| compound | symmetry | system | theory | remark | result |
|---|---|---|---|---|---|
| CoCs2O12P4 | #14 | - | r²SCAN+U | - | principal component of the electric field gradient at the cobalt site 9.28 ×10²¹ V/m²; asymmetry parameter of the electric field gradient at Co 0.45; absolute value of the nuclear quadrupole coupling constant of cobalt 94.2 MHz; highest NQR transition frequency for Co 19.8 MHz |
| CuH3Na | #2 | - | r2SCAN meta-GGA | - | effective mass of electrons at an angle of 21° to the crystallographic a axis 0.30 m_e; electron mass 17° off the ab-plane normal 0.81 m_e; effective electron mass along a direction 14° from [010] 1.0 m_e |
| AlNbZr2 | #123 | - | r2SCAN meta-GGA | - | principal component of the electric field gradient at the zirconium site 3.13 ×10²¹ V/m²; asymmetry parameter of the electric field gradient at Zr 0.00; absolute value of the nuclear quadrupole coupling constant of zirconium 13.3 MHz; highest NQR transition frequency for Zr 4.00 MHz; principal component of the electric field gradient at the niobium site 4.29 ×10²¹ V/m²; asymmetry parameter of the electric field gradient at Nb 0.00 |
| fergusonite LaNbO4 | - | applied [100]–[010] shear of +0.75% | DFT (PBEsol) | doubtful | mh* (harmonic average over directions) 1.911 m_e |